LaAgSn (space group Pnma)
functional: DFT-r2SCAN
Vzz(Sn): 5.89 ×10²¹ V/m²
(Vxx − Vyy)/Vzz at the Sn site: 0.97

UCr2Si2 (space group I4/mmm)
functional: DFT-r2SCAN
CIELAB lightness L*: 76
a*: 0.00
CIELAB b*: 3
C* (CIELAB color): 3

LaYIn6 (space group P-6m2), neutral antisite Y on the In sublattice (site 2 of 2), 24-atom simulation cell, with respect to the elemental phases
functional: DFT-r2SCAN
E_form: 0.07 eV

Tl3NpSb2Se6 (space group C2/m)
functional: r2SCAN+rVV10
first-neighbor distance r(Sb–Se): 2.88 angstrom
first-neighbor distance r(Np–Se): 2.93 angstrom
first-neighbor distance r(Tl–Se): 3.25 angstrom

Li3PtRh3O8 (space group R-3m)
functional: DFT-r2SCAN
calculated Eg^dir: 1.79 eV
calculated band-gap energy (incl. SOC): 1.81 eV

CsRbK4Bi2 (space group P-6m2)
functional: DFT-HSE06
calculated Eg^dir: 0.35 eV
calculated band-gap energy (incl. SOC): 0.00 eV

La2IrCuC (space group P4/mmm)
functional: DFT-r2SCAN
elastic modulus c11: 171 GPa
elastic modulus c12: 42.9 GPa
elastic modulus c13: 39.0 GPa
elastic modulus c33: 389 GPa
elastic modulus c44: 21.1 GPa
elastic modulus c66: 28.0 GPa

NiV2S4 (space group C2/m), (010) surface, 7.9 Å film
functional: DFT-PBEsol
WF: 5.10 eV

MgHfIrIn (space group P4mm)
functional: DFT-r2SCAN
rigidity modulus: 53.4 GPa
tensile modulus: 133 GPa
Poisson's ratio: 0.25
theoretical density: 11.2 g/cm³
bulk modulus: 83.0 GPa
universal anisotropy index A^U: 1.1

Y3Zr2N4 (space group P-3m1), (0001) surface, ending in Y over N and Zr
functional: r2SCAN+rVV10
E_surf: 1.32 J m⁻²

AlB2N3 (space group P3m1), biaxially strained by +2% in the (11-20) plane
functional: DFT-r2SCAN
frequency of the lowest Γ-point optical mode (negative values denote imaginary frequencies): 247.2 1/cm
average κL at 300 K: 72.98 W/(m·K)
lattice thermal conductivity perpendicular to the c axis at 300 K: 79.54 W/(m·K)
κph ∥ c at 300 K: 59.86 W/(m·K)
isotropic average of the lattice thermal conductivity tensor at 300 K in the absence of isotopic disorder: 76.69 W/(m·K)

Rb6HgSe4 (space group P63mc)
functional: r2SCAN+rVV10
remark: without LO-TO splitting
highest Γ-point phonon frequency: 153 1/cm